Simulation summary

antifluorite Rb2Se by DFT-r2SCAN -> unit-cell volume 522.1 Å³, number of atoms in the cell 12
calcium gold antimonide CaAuSb (P63mc) by DFT-r2SCAN -> unit-cell volume (6 atoms) 150.8 Å³
A-type Pr2O3 (P-3m1) by optB88-vdW -> unit-cell volume 80.05 Å³, number of atoms in the cell 5
Al3B2Sb5 (R3m) by DFT-r2SCAN -> unit-cell volume (hexagonal axes) 748.4 Å³, number of atoms in the cell 30
europium silver silicide EuAg2Si2 (I4/mmm) by optPBE-vdW -> unit-cell volume 199.0 Å³, number of atoms in the cell 10
Y3Pd2Zn9 intermetallic (Immm) by DFT-r2SCAN -> unit-cell volume 487.8 Å³, number of atoms in the cell 28, volume per atom 17.42 Å³
platinum thallium fluoride PtTl2F6 (P-3m1) by DFT (LDA) -> unit-cell volume 132.0 Å³, number of atoms in the cell 9
AuNi3In intermetallic (C2/m) by DFT-PBEsol -> unit-cell volume (20 atoms) 272.8 Å³